Computed values

With GGA-PBE, we obtain for monoclinic CaH₂O₄Sn (P2₁/c, No. 14) a unit cell volume of 170.1 Å³, a number of atoms in the cell of 16 and a volume per atom of 10.63 Å³.
With PBE+D3(BJ), we obtain for Janus PtSSe (P3m1, No. 156) a unit cell volume (Z = 1) of 55.14 Å³ and a volume per atom of 18.38 Å³.
Calculations on monoclinic ordered Hf₀.₅Zr₀.₅GeO₄ (Pm, No. 6) with WC yield a unit cell volume (12 atoms) of 131.9 Å³.
Calculations on triclinic C₁₄H₁₃N₃O₄S₂ (P1̄, No. 2) with r2SCAN+rVV10 yield a unit cell volume of 698.4 Å³ and a number of atoms in the cell of 72.
Calculations on monoclinic As₂Mn₃NiO₉ (C2, No. 5) with PBE+U yield a unit cell volume (60 atoms) of 788.4 Å³.
Calculations on tetragonal La₂NiO₁₀Ti₃ (I4̄m2, No. 119) with SevenNet-0 (machine-learned potential) yield a unit cell volume (Z = 2) of 399.1 Å³ and a volume per atom of 12.47 Å³.
Calculations on tetragonal Ag₂FeGaTe₄ (I4̄, No. 82) with PET-OMat-S (machine-learned potential) yield a unit cell volume of 491.1 Å³ and a number of formula units Z of 2.
With r2SCAN meta-GGA, we obtain for orthorhombic F₂NbO₂Rb (Ama2, No. 40) a unit cell volume of 411.8 Å³ and a number of atoms in the cell of 24.
With HSE06 hybrid DFT, we obtain for rhombohedral AlO₆SbZn₂ (R3, No. 146) a unit cell volume (hexagonal axes) of 302.8 Å³ and a number of formula units Z of 3.
Calculations on orthorhombic ordered Hf₀.₅Ti₀.₅ZrNbN₃ (Amm2, No. 38) with revPBE yield a unit cell volume (24 atoms) of 274.0 Å³ and a volume per atom of 11.42 Å³.
Calculations on delafossite AlCuO₂ (R3̄m, No. 166) with GGA-PBEsol yield a unit cell volume (hexagonal axes, 12 atoms) of 119.1 Å³.
Calculations on monoclinic Ir₂Ni (C2/m, No. 12) with SevenNet-0 (machine-learned potential) yield a unit cell volume (Z = 4) of 161.2 Å³.
With r2SCAN meta-GGA, we obtain for UNiAs (P63/mmc) a unit cell volume (Z = 4) of 223.1 Å³.
With GFN1-xTB (tight binding), we obtain for orthorhombic CGe₅Si₄ (Imm2, No. 44) a unit cell volume (Z = 2) of 404.3 Å³.
With PET-MAD-S 1.6 (machine-learned potential), we obtain for Hf4GaGeC2 (P-6m2) a unit cell volume (8 atoms) of 128.0 Å³ and a volume per atom of 16.00 Å³.
With MACE-MPA-0 (machine-learned potential), we obtain for orthorhombic Ga₂Rh₂U (Fmmm, No. 69) a unit cell volume of 360.4 Å³ and a number of formula units Z of 4.
With HSE06+D3, we obtain for gamma-Cl₂Pd (P2₁/c, No. 14) a unit cell volume of 129.2 Å³ and a number of formula units Z of 2.
With PET-OMat-S (machine-learned potential), we obtain for tetragonal CoSi₂TiZr (I4̄m2, No. 119) a unit cell volume of 152.9 Å³, a number of atoms in the cell of 10 and a volume per atom of 15.29 Å³.
With r2SCAN meta-GGA, we obtain for hexagonal CGaTiV (P6̄m2, No. 187) a unit cell volume (Z = 2) of 100.6 Å³ and a volume per atom of 12.58 Å³.
With r2SCAN meta-GGA, we obtain for orthorhombic AsHf₂Si₂Te (Pmna, No. 53) a unit cell volume of 458.6 Å³ and a number of formula units Z of 4.
Calculations on orthorhombic O₅Ta₂ (Pbam, No. 55) with GGA-PBEsol yield a unit cell volume of 243.8 Å³ and a number of formula units Z of 2.
With r2SCAN meta-GGA, we obtain for monoclinic Li₂OS₂Ti (P2₁/c, No. 14) a unit cell volume (24 atoms) of 405.6 Å³.
Calculations on triclinic C₄H₁₀O (P1, No. 1) with HSE06+D3(BJ) (remark: doubtful: the cell isn't fully relaxed) yield a unit cell volume of 231.8 Å³ and a number of formula units Z of 2.
Calculations on Tl2SnSTe2 (P3m1) with r2SCAN meta-GGA yield a unit cell volume of 182.2 Å³ and a number of atoms in the cell of 6.